DFT results

| Formula | Space group | Method | Result |
|---|---|---|---|
| hexagonal HfS₂ | P6₃/mmc, hexagonal | PBE+D3(BJ) | unit cell volume (6 atoms) 128.2 Å³ |
| hexagonal Zr₆GaSi | P6̄m2, hexagonal | N12 | unit cell volume (8 atoms) 157.8 Å³; volume per atom 19.72 Å³ |
| CsKScInO4 | P-1 | r2SCAN | unit cell volume 249.1 Å³; number of atoms in the cell 16 |
| orthorhombic Li₂AgCl₃ | Immm, orthorhombic | PET-MAD-S 1.6 (machine-learned potential) | unit cell volume 230.3 Å³; number of atoms in the cell 12 |
| monoclinic HfZrCoAs | P2₁/m, monoclinic | r2SCAN | unit cell volume (8 atoms) 139.2 Å³ |
| triclinic Hg₄SSeTe₂ | P1, triclinic | PET-OMat-S+D3(BJ) (machine-learned potential) | unit cell volume (16 atoms) 500.3 Å³ |
| rock-salt CsCl | Fm-3m | vdW-DF-C09 | unit cell volume (Z = 4) 319.6 Å³ |
| tetragonal Au₈Ge | I4/mmm, tetragonal | PET-OMat-S (machine-learned potential) | unit cell volume 325.9 Å³; number of atoms in the cell 18; volume per atom 18.11 Å³ |
| tetragonal NbTi₃Ge₂ | I4mm, tetragonal | r2SCAN | unit cell volume 195.0 Å³; number of atoms in the cell 12 |
| triclinic Cr₂Si₅O₁₂ | P1̄, triclinic | r2SCAN+U | unit cell volume (Z = 2) 572.7 Å³ |
| orthorhombic SrCaIr₂In₈ | Pmm2, orthorhombic | PET-OMat-S (machine-learned potential) | unit cell volume 291.7 Å³; number of formula units Z 1 |
| β′-MgAg | - | r2SCAN+rVV10 | unit cell volume 35.49 Å³; number of formula units Z 1 |
| tetragonal Tl₂LiBiCl₆ | P4/mmm, tetragonal | PBE | unit cell volume (10 atoms) 312.6 Å³ |
| Ni3FeSe4 | P-3m1 | r2SCAN | unit cell volume (8 atoms) 131.8 Å³ |
| rhombohedral PdCu₆ | R3̄m, rhombohedral | r2SCAN | unit cell volume (hexagonal axes, 21 atoms) 252.8 Å³ |
| Bi3Sb | R-3m | r2SCAN+D4 | unit cell volume (hexagonal axes, Z = 6) 840.2 Å³ |
| hexagonal Y₂STe₂ | P6̄m2, hexagonal | r2SCAN | unit cell volume 170.0 Å³; number of formula units Z 1; volume per atom 34.01 Å³ |
| nickeline (NiAs) | - | PET-OMAD-S (machine-learned potential) | unit cell volume (Z = 2) 55.89 Å³ |
| orthorhombic AgPbBiTe₃ | Imm2, orthorhombic | r2SCAN+rVV10 | unit cell volume 368.9 Å³; number of formula units Z 2; volume per atom 30.74 Å³ |
| tetragonal PbTi₂GeO₆ | P4mm, tetragonal | MACE-MPA-0 (machine-learned potential) | unit cell volume (10 atoms) 141.9 Å³; volume per atom 14.19 Å³ |
| Mg3MoN4 | C2/m | PBEsol | unit cell volume (32 atoms) 386.9 Å³ |
| hexagonal Ba₃BSbO₃ | P6₃/mmc, hexagonal | PET-OMat-S (machine-learned potential) | unit cell volume 408.8 Å³; number of formula units Z 2; volume per atom 25.55 Å³ |
| monoclinic BiTeClO₂(TeO₃) | Cm, monoclinic | r2SCAN+rVV10 | unit cell volume 323.6 Å³; number of atoms in the cell 18 |
| Sr2Ag4ZnGa3 | P-4m2 | r2SCAN | unit cell volume 218.1 Å³; number of formula units Z 1 |